DFT results

In₂S₃ in R-3m / r²SCAN+rVV10 / unit cell volume (hexagonal axes) 336.1 Å³ / number of atoms in the cell 15